First-principles data

When AlScSr₃P₄ [C2] is calculated with HSE06, the theoretical minimum direct band gap is 2.25 eV.
We ran r2SCAN on MoGaO₃ [R-3] and found that its theoretical minimum direct band gap is 2.00 eV.
When SbOF (antimony(III) oxyfluoride) [P2₁/c] is calculated with HSE06, the theoretical minimum direct band gap is 4.41 eV.
When Cu₂Lu₂Se₃S [P2₁/m] is calculated with HSE06, the theoretical minimum direct band gap is 2.33 eV.
When beta-mercuric chromate is calculated with HSE06, the theoretical minimum direct band gap is 2.70 eV.
When FeHgRbF₆ [F-43m] is calculated with r2SCAN+U, the theoretical minimum direct band gap is 2.83 eV.
When Sn₂Ti₅S₁₂ [C2/m] is calculated with HSE06, the theoretical minimum direct band gap is 0.37 eV.
When CoSmCaO₄ [I4mm] is calculated with r2SCAN (remark: 4f levels left out), the theoretical minimum direct band gap is 1.13 eV.